Simulation summary

Calculations on Sn3CdO4 [R-3m] with DFT-PBEsol yield a formation energy from the elements of -0.94 eV per atom. With DFT (r2SCAN), we obtain for Mg₂CdZn₂Te₅ [I4̄m2] a formation energy from the elements of -0.75 eV per atom. Calculations on BaCa2Si3O9 [P-1] with DFT (r2SCAN) yield a formation energy from the elements of -3.27 eV per atom. With DFT (r2SCAN), we obtain for Hf₂Ru₆B [Fm3̄m] a formation energy from the elements of -0.41 eV per atom. Calculations on Mo2Ni3P [P63/mmc] with DFT (r2SCAN) yield a formation energy from the elements of -0.32 eV per atom. With r²SCAN+rVV10, we obtain for SnPb₃O₆ [R3] a formation energy from the elements of -1.42 eV per atom. With DFT (r2SCAN), we obtain for Ca₈Mg₂Au [C2/m] a formation energy from the elements of -0.17 eV per atom. Calculations on Sc₅As₄Se [I4/m] with PET-OMat-S (machine-learned potential) yield a formation energy from the elements of -1.45 eV per atom. Calculations on Fr2AgFeF6 [Fm-3m] with r²SCAN+U yield a formation energy from the elements of -2.55 eV per atom. With hybrid DFT (HSE06), we obtain for LaPd₂SbP [P4/nmm] a formation energy from the elements of -1.14 eV per atom. With r²SCAN+D3, we obtain for cubic strontium germanate a formation energy from the elements of -2.51 eV per atom. With DFT (r2SCAN), we obtain for Y₃SnAs₂ [P3̄m1] a formation energy from the elements of -1.44 eV per atom. Calculations on Sc₂Pd₃Ga₂ [C2/m] with DFT (r2SCAN) yield a formation energy from the elements of -0.81 eV per atom. Calculations on NaSrFe₄As₄ [Cmmm] with DFT (r2SCAN) yield a formation energy from the elements of -0.47 eV per atom. With DFT-PBEsol, we obtain for NaScSeTe [R3m] a formation energy from the elements of -1.38 eV per atom. With DFT (r2SCAN), we obtain for Ta₂Co₃Ru [P6₃/mmc] a formation energy from the elements of -0.14 eV per atom.